Simulation summary

CsAuPaS3 (Cmcm) by r²SCAN+rVV10 → electron effective mass me* along the a direction 3.5 m_e, me* along c 19 m_e, electron effective mass along the b axis 22 m_e
CsYP2Se7 (C2) by r²SCAN+rVV10 → mn* at 9° to the bc-plane normal 0.30 m_e, electron effective mass along the b axis 0.49 m_e, electron mass 9° off the c-axis 3.0 m_e